With hybrid DFT (HSE06), we obtain for the (101) surface of Sn3GeO5 in P21 (ending in Sn over Sn and 2 O, from the bulk band edges) a valence band maximum below the vacuum level of 5.28 eV.
Calculations on a (10-12)-oriented MgS2Zn surface in P3m1, No. 156 (outermost layer a half-occupied layer of Mg, subsurface S, from the bulk band edges) with hybrid DFT (HSE06) yield a valence band maximum below the vacuum level of 7.30 eV.
With DFT (r2SCAN), we obtain for a (1 0 0)-oriented zinc selenide surface in Pmmn, No. 59 (slab thickness = 8.0 Å) a valence band maximum below the vacuum level of 6.16 eV. Measurements on ZnSe (F-43m) find a surface ionisation energy of 6.82 eV (vacuum-cleaved surface).
With DFT (r2SCAN), we obtain for a (2 1 0)-oriented AgCdClS surface in P4/mmm, No. 123 a valence band maximum below the vacuum level of 5.26 eV.
With hybrid DFT (HSE06), we obtain for a (0 1 0)-oriented potassium chlorate surface in Pnma, No. 62 (outermost layer O, subsurface KClO, from the bulk band edges) a valence band maximum below the vacuum level of 8.05 eV.
Calculations on a (0 1 1)-oriented AgAlSTe surface in I2_12_12_1, No. 24 (outermost layer Ag, subsurface Te, from the bulk band edges) with hybrid DFT (HSE06) yield a valence band maximum below the vacuum level of 5.73 eV.
Calculations on a (0 1 0)-oriented Cd2STe surface in Cm, No. 8 with r2SCAN+rVV10 yield a valence band maximum below the vacuum level of 5.81 eV.
Calculations on the (001) surface of BSe2 in Pnma with DFT (r2SCAN) yield a valence band maximum below the vacuum level of 5.54 eV.
Calculations on a (0 1 1)-oriented CaH6O16S4 surface in P-1, No. 2 (outermost layer O (out of SO3), subsurface H, SO2 (out of SO3) and O, from the bulk band edges) with r2SCAN+rVV10 yield a valence band maximum below the vacuum level of 9.17 eV.
With hybrid DFT (HSE06), we obtain for a (11-20)-oriented HgS2Zn surface in R3m, No. 160 (slab thickness = 7.9 Å) a valence band maximum below the vacuum level of 6.48 eV.
With DFT (r2SCAN), we obtain for a (0 1 0)-oriented BaClO2Sb surface in Cmcm, No. 63 (outermost layer a half-occupied layer of Cl, subsurface Ba, from the bulk band edges) a valence band maximum below the vacuum level of 5.93 eV.
With hybrid DFT (HSE06), we obtain for the (01-111) surface of skippenite (Bi2Se2Te) in R-3m, No. 166 (outermost layer Se, subsurface Bi and Te, from the bulk band edges) a valence band maximum below the vacuum level of 5.47 eV.
Calculations on a (1 0 -1)-oriented C3H4KN7O surface in P2_1, No. 4 (outermost layer a half-occupied layer of H, subsurface CN2, from the bulk band edges) with hybrid DFT (HSE06) yield a valence band maximum below the vacuum level of 6.82 eV.
With DFT (r2SCAN), we obtain for a (1 0 1)-oriented Ag2GeHgS4 surface in I-42m, No. 121 (outermost layer a half-occupied layer of Hg, subsurface S, from the bulk band edges) a valence band maximum below the vacuum level of 5.65 eV.
Calculations on the (101) surface of scheelite LuNbO4 in I41/a (ending in O over Lu, from the bulk band edges) with DFT (r2SCAN) yield a valence band maximum below the vacuum level of 6.00 eV.
Calculations on a (0001)-oriented CsN4TaW surface in R-3m, No. 166 with r2SCAN+rVV10 yield a valence band maximum below the vacuum level of 3.56 eV.
With DFT (r2SCAN), we obtain for a (1 1 1)-oriented CaO5Ti2 surface in Pbam, No. 55 (outermost layer Ca, subsurface 2 O, from the bulk band edges) a valence band maximum below the vacuum level of 6.58 eV.
With r2SCAN+D3(BJ), we obtain for a (11-20)-oriented KRhSe2 surface in R3m, No. 160 (slab thickness = 7.7 Å) a valence band maximum below the vacuum level of 3.78 eV.
Calculations on a (0 0 1)-oriented double perovskite CaO6Sr2Te surface (outermost layer 2 O, subsurface CaTe, from the bulk band edges) with hybrid DFT (HSE06) yield a valence band maximum below the vacuum level of 6.66 eV.
Calculations on a (1 1 0)-oriented rutile magnesium fluoride surface (outermost layer F, subsurface Mg2F2, from the bulk band edges) with hybrid DFT (HSE06) yield a valence band maximum below the vacuum level of 11.41 eV.
With hybrid DFT (HSE06), we obtain for the (102) surface of Ba2FeO3F in P4/nmm (ending in half a plane of O over Fe, half a plane of Ba, O, half a plane of O and F, from the bulk band edges) a valence band maximum below the vacuum level of 4.46 eV.
Calculations on an isolated sheet of S4Se2Sn3 in C2/m, No. 12 (2-layer-thick film) with PBEsol+D3(BJ) yield a valence band maximum below the vacuum level of 6.15 eV.
With r2SCAN+U, we obtain for a (1 1 0)-oriented cubic perovskite potassium manganese fluoride surface (outermost layer a half-occupied layer of F, subsurface KMnF, from the bulk band edges) a valence band maximum below the vacuum level of 6.01 eV.
Calculations on a thin film exposing the (11-20) face of AsHgP (roughly 9 angstroms thick, using the ordered phase's crystallographic axes, outermost phosphorus atoms replaced by nitrogen) with DFT (PBEsol) yield a valence band maximum below the vacuum level of 4.89 eV.